r2SCAN run on BaYAuS3 in Cmcm finished: EFG tensor eigenvalue Vzz for Ba = -2.85 ×10²¹ V/m², Ba NQCC (absolute value) = 16.2 MHz, highest Ba NQR frequency = 8.16 MHz, EFG tensor eigenvalue Vzz for Y = 3.07 ×10²¹ V/m², EFG asymmetry parameter η at the Y site = 0.13
r2SCAN run on RbNaOs2O8 in C2/m finished: energy above hull (E_hull) = 47 meV atom⁻¹, atomization energy per atom = 4.73 eV atom⁻¹, density = 4.31 g/cm3, formation energy per atom including spin-orbit coupling = -1.326 eV atom⁻¹
r2SCAN run on W2Mo3S9Se, nitrogen incorporated on the sulfur sublattice (site 8 of 9) in a sheet, N doping level: 11.1% finished: unit-cell edge length a = 3.169 Å, unit-cell edge length b = 27.40 Å, vertical height h between the lowest and highest atoms = 3.716 Å, average nearest-neighbor distance at the 3-coordinate dopant site = 1.999 Å, relative change in area per atom = -1.838 %
r2SCAN+rVV10 run on RbTl2LaCl6 in #146 finished: E_f = -2.0 eV atom⁻¹
r2SCAN shifted to the HSE06 gap run on SrWN3 in #1 finished: long-wavelength refractive index = 2.65, electronic dielectric constant = 7.01, n(589 nm) = 3.02, long-wavelength birefringence = 0.276, birefringence value (Δn) at λ = 589 nm = 0.645, direct absorption onset at α = 1 μm⁻¹ = 2.22 eV
r2SCAN run on YZrIn6 in #123 finished: EFG tensor eigenvalue Vzz for Y = 1.66 ×10²¹ V/m², EFG asymmetry parameter η at the Y site = 0.00, EFG tensor eigenvalue Vzz for Zr = -2.30 ×10²¹ V/m², EFG asymmetry parameter η at the Zr site = 0.00, Zr NQCC (absolute value) = 9.79 MHz, highest Zr NQR frequency = 2.94 MHz
r2SCAN run on Ni4PtCu in #65 finished: absolute value of the spin moment μS at the Ni site (SOC included) = 0.81 Bohr magnetons, absolute value of the spin moment μS at the Pt site (SOC included) = 0.23 Bohr magnetons, net spin moment with SOC = 3.21 μB per formula unit
r2SCAN run on CrTi2Se4 in C2/m finished: bulk modulus B0 = 66 GPa
r2SCAN+rVV10 run on Rb3Ce2MgS6 in C2/m finished: NN Mg–S separation = 2.72 Å, NN Ce–S separation = 2.79 Å, NN Rb–S separation = 3.30 Å
HSE06 + SOC run on Sr2Ti7O16 in R-3, holes finished: S (900 K, doping 1e+18 cm⁻³) = 832 μV/K, S (900 K, doping 1e+19 cm⁻³) = 634 μV/K, S (900 K, doping 1e+20 cm⁻³) = 435 μV/K, S (900 K, doping 1e+21 cm⁻³) = 238 μV/K
PBEsol+DMFT run on V3O4Se2 in #156 finished: largest lasting magnetic moment of any d shell in the paramagnetic regime = 0.571 Bohr magnetons, largest instantaneous d-shell moment m_inst = 1.909 Bohr magnetons, m*/m_band = 1.750
PBE0 run on Ti2GaN in #194 finished: average volume per atom = 13 Å³ per atom
r2SCAN run on Ba3MgPt2O9 in P-3m1 finished: avg. on-site spring constant k of Ba = 105 N/m, avg. on-site spring constant k of Mg = 109 N/m, avg. on-site spring constant k of Pt = 604 N/m, avg. on-site spring constant k of O = 152 N/m
r2SCAN+U run on BaMnF6 in #148 finished: effective density of states for holes at T = 300 K = 6.3e+20 cm^-3, ΔE to next VB (same spin) = 0.04 eV, ΔE to VB top of opposite spin = 0.27 eV
r2SCAN run on TlCu4S3 in P4/mmm finished: modulus of rigidity = 18 GPa, elastic modulus (E) = 49 GPa
r2SCAN run on Rh2TaSi in #139 finished: average volume per atom = 14 Å³ per atom
r2SCAN run on Sm7Rh3 in #186 finished: electronic density of states at the Fermi level N(EF) = 0.90 per eV per atom
r2SCAN+rVV10 run on Ca2MgSb2 in #36 finished: heat capacity per unit mass at constant volume and 298 K = 0.341 J g⁻¹ K⁻¹
r2SCAN run on BaLa5Zn4 in #123 finished: modulus of rigidity = 15.4 GPa, elastic modulus (E) = 39.3 GPa, Poisson's ratio (μ) = 0.28, density = 5.87 g/cm3, bulk modulus of elasticity = 28.9 GPa, universal elastic anisotropy (AU) = 0.46
r2SCAN run on CdGa4Se7 in #15 finished: computed band gap = 0.5 eV
r2SCAN+rVV10 run on film of Hf5Al3N(0001) [P6_3/mcm] on InSe(0001) [P6_3/mmc] finished: shortest nearest-neighbor distance across the interface = 2.13 Å, dipole-induced potential shift at the interface = -1.92 eV
PBEsol+D3(BJ) run on Sr5Ca3N4Se in Cm (remark: doubtful: it includes the strain energy of another functional's geometry) finished: Ca8N4Se–Sr8N4Se mixing energy (F-43m endmembers as reference) = -23.40 meV atom⁻¹
HSE12s run on Al4NPAs2 in #111 (remark: without LO-TO splitting) finished: highest optical phonon frequency at Γ = 520 cm^-1
r2SCAN+rVV10 run on Sr6SeS5 in C2/m, at 300 K finished: lattice thermal conductivity along the a axis within a single 100 nm grain = 4.6 W/mK, κL ∥ b (within one 100 nm grain) = 4.1 W/mK, lattice thermal conductivity along the c axis within a single 100 nm grain = 4.7 W/mK